Task: estimate the r²SCAN result for cubic Ni4Al3Si (Im-3m, cubic).
Answer: magnetic moment per formula unit 0.00 μB

Q: What does r²SCAN give for tetragonal TiSb2 (I4/mcm, tetragonal)?
A: The magnetic moment per formula unit is 0.00 μB.

Task: estimate the r²SCAN result for orthorhombic NbO2F (Pmma, orthorhombic).
Answer: magnetic moment per formula unit 0.00 μB

Task: estimate the r2SCAN+rVV10 result for trigonal TiSbTe4 (P-3, trigonal).
Answer: magnetic moment per formula unit 0.00 μB

Q: What does GGA-PBEsol give for tetragonal FeTe (I4/m, tetragonal) (remark: another spin order may be lower)?
A: The magnetic moment per formula unit is 1.72 μB.

Q: What does r2SCAN+rVV10 give for tetragonal NaZnAsS4 (I-4, tetragonal)?
A: The magnetic moment per formula unit is 0.00 μB.

Q: What does GGA-PBEsol give for UPdBi2 (P4/nmm)?
A: The magnetic moment per formula unit is 0.00 μB.

Q: What does r²SCAN give for cubic Co2VGa (Fm-3m, cubic)?
A: The magnetic moment per formula unit is 2.0 μB.

Task: estimate the r2SCAN+rVV10 result for trigonal La2TeS2 (P-3m1, trigonal).
Answer: magnetic moment per formula unit 0.00 μB

Task: estimate the r²SCAN result for orthorhombic Fe2VO4 (Pmma, orthorhombic) (remark: the magnetic order is undecided).
Answer: magnetic moment per formula unit 0.00 μB

Task: estimate the GGA-PBEsol result for tetragonal Li2MnSnSe4 (I-4, tetragonal).
Answer: magnetic moment per formula unit 0.00 μB

Q: What does r2SCAN+rVV10 give for triclinic C6H4O4N2 (P-1, triclinic)?
A: The magnetic moment per formula unit is 0.00 μB.

Task: estimate the r²SCAN result for La4ZnSn3 (Pmm2).
Answer: magnetic moment per formula unit 0.00 μB

Task: estimate the vdW-DF-cx result for trigonal CrSeTe (P3m1, trigonal).
Answer: magnetic moment per formula unit 2.37 μB

Task: estimate the r²SCAN result for triclinic Zn6O5 (P-1, triclinic).
Answer: magnetic moment per formula unit 0.00 μB

Task: estimate the r2SCAN+rVV10 result for TiReSeTe3 (P3m1) (remark: doubtful).
Answer: magnetic moment per formula unit 0.37 μB

Q: What does r²SCAN give for trigonal ZrTa2Tc2Os (P3m1, trigonal)?
A: The magnetic moment per formula unit is 0.00 μB.

Q: What does GGA-PBEsol give for tetragonal HfTi2VO8 (P-4m2, tetragonal) (remark: another spin order may be lower)?
A: The magnetic moment per formula unit is 0.91 μB.

Q: What does HSE06+D3 give for CaSn2O3 (Pnma)?
A: The magnetic moment per formula unit is 0.00 μB.

Task: estimate the HSE result for SrIn2O4 (Fd-3m).
Answer: magnetic moment per formula unit 0.00 μB

Task: estimate the r²SCAN result for orthorhombic Ti5AlSn3 (Pnma, orthorhombic).
Answer: magnetic moment per formula unit 0.00 μB

Q: What does r2SCANh give for cubic BaZn7Sc16O32 (P-43m, cubic)?
A: The magnetic moment per formula unit is 0.00 μB.

Q: What does LAK give for Rb2NiO2 (I4/mmm) (remark: other calculations of this phase find no net moment)?
A: The magnetic moment per formula unit is 2.05 μB.

Task: estimate the r²SCAN result for Li3Ti4O9 (Cm).
Answer: magnetic moment per formula unit 0.20 μB

Q: What does r2SCAN+U give for monoclinic NaNiO2 (P2/c, monoclinic)?
A: The magnetic moment per formula unit is 0.00 μB.

Q: What does r²SCAN give for hexagonal Co3Ru (P-6m2, hexagonal)?
A: The magnetic moment per formula unit is 0.00 μB.

Task: estimate the vdW-DF-cx result for monoclinic TlCr5Se8 (C2/m, monoclinic).
Answer: magnetic moment per formula unit 3.00 μB

Task: estimate the r²SCAN result for cubic Sm2RhAg (Fm-3m, cubic) (remark: 4f moments left out).
Answer: magnetic moment per formula unit 0.00 μB

Task: estimate the GGA-PBEsol result for cubic Tl3CeF6 (Fm-3m, cubic) (remark: another spin order may be lower).
Answer: magnetic moment per formula unit 0.77 μB

Task: estimate the rev-vdW-DF2 result for cubic TiAg (Pm-3m, cubic) (remark: another spin order may be lower).
Answer: magnetic moment per formula unit 0.97 μB

Q: What does r2SCAN+rVV10 give for rhombohedral TiGeO3 (R-3, rhombohedral)?
A: The magnetic moment per formula unit is 0.00 μB.

Task: estimate the r²SCAN result for monoclinic AgPtMnF6 (Cc, monoclinic).
Answer: magnetic moment per formula unit 0.00 μB